Calculated properties

RbZnBe₃F₉ (rubidium zinc beryllium fluoride) [P6̄c2], vacant F site, crystallographic site 12l, atomic coordinates 0.08, 0.42, 0.12 by DD-RSH-CAM => (+/0) defect level above the top of the valence band 10.53 eV, (+/0) defect level below the bottom of the conduction band 3.55 eV, (0/-) defect level above the top of the valence band 10.71 eV, (0/-) defect level below the bottom of the conduction band 3.37 eV
amorphous Ta₀.₉₄Ga₀.₀₆O₂.₄₄ by r2SCAN+rVV10 (remark: a learned potential made the glass) => ion-clamped dielectric constant 4.07, static relative permittivity 18.0
C₂₄H₁₆Cu₄N₃₀ [P1̄] by r2SCAN+rVV10 => NN C–H separation 1.08 Å, N–N nearest-neighbor distance 1.15 Å, NN C–N separation 1.33 Å, NN Cu–N separation 1.94 Å
hafnium monosilicide [Cmcm] by MACE-MPA-0 (machine-learned potential) => frequency of the lowest Γ-point optical mode (negative values denote imaginary frequencies) 102.7 cm^-1
quaternary Heusler MnFeNiGa [F4̄3m] by r2SCAN => Ga 4s orbital occupancy per atom 1.3, DOS-weighted average of E − E_F over occupied Ga 4s states -7.59 eV, Ga 4p orbital occupancy per atom 2.8, DOS-weighted average of E − E_F over occupied Ga 4p states -3.75 eV
GdCr₀.₅Ti₀.₅O₃ [Pnma], random alloy by r2SCAN+U => cell volume per atom 11.6 Å³/atom
HgHfS2 [P3m1] by HSE06 => calculated VBM–CBM gap 0.30 eV
Ti2VC3 [P-3m1], spin-orbit: if heavy by isotropic Eliashberg theory in r2SCAN => r2SCAN superconducting transition temperature from isotropic Eliashberg theory including any spin-orbit correction 3.2 K
tetragonal barium tungsten oxide by HSE06+BSE => binding energy of the first direct exciton 2.077 eV, lowest optically allowed excitonic transition energy 4.644 eV, refractive index at λ = 589 nm from the Bethe–Salpeter equation 1.919; vs experiment: refractive index 1.84 (tetragonal, at 1064 nm)
intermetallic Zr₃Rh₂Zn [P4/mmm] by r2SCAN => cell volume per atom 17.9 Å³/atom
tricalcium tellurate [R3̄], 300 K by r2SCAN => lattice thermal conductivity κ_L of an individual 100 nm crystallite along the a axis 5.3 W/(m K), κ_L along b in a single 100 nm grain 5.3 W/(m K), κ_L ∥ c (within one 100 nm grain) 4.8 W/(m K)
intermetallic Sc₄Co₃NiIn₂ [Amm2], double counting: fixed, bands: r2scan, kelvin: 600 by r2SCAN+DMFT at 600 K with a fixed double counting, paramagnetic => paramagnetic DMFT band gap 0.0 eV, mass renormalisation factor within DMFT 1.47, γ_DMFT per f.u. 33.7 mJ/(mol K²), largest screened local moment along one axis from paramagnetic DMFT 0.42 Bohr magnetons, largest instantaneous local magnetic moment along one axis from DMFT 1.43 Bohr magnetons